DFT results

FeSi in Pm-3m by vdW-DF => unit cell volume 22.00 Å³, number of atoms in the cell 2
BaSe3 in P-421m by DFT (PBE) => cell volume V (8 atoms) 233.3 Å³, volume per atom 29.16 Å³
trigonal Pd2NiTe6 in P-31m by r2SCAN meta-GGA => unit cell volume (9 atoms) 221.3 Å³, volume per atom 24.59 Å³
tetragonal Ca3W2N6 in I4/mmm by r2SCAN meta-GGA => cell volume V 297.0 Å³, number of atoms in the cell 22